Computed values

GW (G0W0 from HSE06) run on trigonal indium gallium nitride In2GaN3 in P-3m1, uniaxial [0001] strain of +0.75% finished: theoretical smallest direct gap = 1.645 eV
evGW0@r2SCAN run on monoclinic Zn5SeTe4 in Cm finished: theoretical smallest direct gap = 2.446 eV
HSE06 run on ZnSe in R3m finished: theoretical smallest direct gap = 2.363 eV [expt.: ZnSe (F-43m): band gap 2.67 eV (300 K, direct)]
r2SCAN50 run on In3Al2P2Sb3 in R3m, +2.4% uniaxial strain along [1-100] finished: theoretical smallest direct gap = 2.154 eV
HSE06+D3 run on rhombohedral Bi3SbS2Te4 in R3m, -2.4% (0001) biaxial strain finished: theoretical smallest direct gap = 1.245 eV, energy relative to the unstrained structure = 9.898 meV per atom, average in-plane stress (tensile positive) = -2.174 GPa
GW (G0W0 from r2SCAN) run on orthorhombic rubidium palladium selenide Rb2PdSe2 in Immm, at the lattice parameters of Cs2PdSe2 finished: theoretical smallest direct gap = 2.591 eV
HSE06 run on orthorhombic TiSi3O8 in Pmmm finished: theoretical smallest direct gap = 2.730 eV
HSE06 run on rhombohedral K2InSbI6 in R3 finished: theoretical smallest direct gap = 1.373 eV, harmonic mean of the directional hole effective masses = 0.176 m_0
HSE06 run on monoclinic Na2Ga2O2SSe in Pm, +1% (001) biaxial strain finished: theoretical smallest direct gap = 3.588 eV
r2SCAN+D3(BJ) run on InClBr2 in P1, sheet, 2 layers finished: theoretical smallest direct gap = 3.664 eV
LDA run on monoclinic elemental silicon in P21/m finished: theoretical smallest direct gap = 0.198 eV [expt.: Si (Fd-3m): smallest direct gap 3.4 eV (300 K)]
LDA run on orthorhombic magnesium tungsten oxide Mg2WO5 in Cmcm finished: theoretical smallest direct gap = 2.789 eV